Simulation summary

BaAu2 (space group No. 62) / PBE / unit cell volume: 362.4 Å³ / number of formula units Z: 4 / volume per atom: 30.20 Å³
NaH3Si2O6 (space group Fdd2) / PBEsol / unit cell volume: 2086 Å³ / number of atoms in the cell: 192
Hf2CdC (space group Cmcm) / PET-OMat-S (machine-learned potential) / conventional cell volume (16 atoms): 274.3 Å³ / volume per atom: 17.15 Å³
InGaN2 (space group No. 156) / PBEsol / unit cell volume: 53.59 Å³ / number of atoms in the cell: 4
Zr2CoGa3 (space group No. 194) / MACE-MPA-0 (machine-learned potential) / cell volume V (12 atoms): 192.0 Å³
MnPdPt2 (space group No. 99) / PBE / unit cell volume: 121.6 Å³ / number of formula units Z: 2
Li4SrN2 (space group I41/amd) / r²SCAN / volume of the conventional unit cell: 387.2 Å³ / number of formula units Z: 4
SrFeAl2 (space group Cmcm) / r²SCAN (remark: not the ground state) / unit-cell volume: 351.3 Å³ / number of atoms in the cell: 16 / volume per atom: 21.96 Å³
GaAlN2 (space group P3m1) / BLYP / cell volume (4 atoms): 46.10 Å³ / volume per atom: 11.52 Å³
Au4MnSe4 (space group No. 121) / AM05 / unit cell volume: 414.9 Å³ / number of atoms in the cell: 18
MgPt5Al4 (space group P4/mmm) / r2SCAN-L / unit-cell volume: 148.6 Å³ / number of formula units Z: 1 / volume per atom: 14.86 Å³
ScVC2 (space group R-3m) / PBE / volume of the conventional unit cell (hexagonal axes, Z = 3): 125.7 Å³ / volume per atom: 10.48 Å³
KCrO2 (space group No. 63) / r²SCAN / volume of the conventional unit cell: 190.9 Å³ / number of formula units Z: 4
As2S2Se (space group R-3m) / PET-MAD-S 1.6+D3(BJ) (machine-learned potential) / unit cell volume (hexagonal axes): 317.0 Å³ / number of formula units Z: 3
BaNpO3 (space group No. 62) / PBE / cell volume V: 340.6 Å³ / number of formula units Z: 4 / volume per atom: 17.03 Å³
TiRuGe (space group No. 194) / PBEsol / volume of the conventional unit cell: 85.31 Å³ / number of formula units Z: 2